Simulation summary

Calculations on monoclinic Re3P (C2/m, no. 12) with PBE yield a cell volume of 228.2 Å³, a number of atoms in the cell of 16 and a volume per atom of 14.26 Å³.